Calculated properties

Within r2SCAN, Na4PmTb3S8 in R-3m, no. 166 is found to have a formation energy of -2.13 eV per atom. Within r2SCAN+rVV10, Hg6S4SeTe in P3m1, no. 156 (remark: doubtful: it includes the strain energy of another functional's geometry) is found to have a formation energy of -0.19 eV per atom.